Simulation summary

Calculations on Li2NiO3 (C2/m) with a learned potential, Reuss's bound at 300 K, on a structure that the potential relaxed and DFT didn't yield a Reuss bulk modulus at 300 K by a learned potential of 119.1 GPa.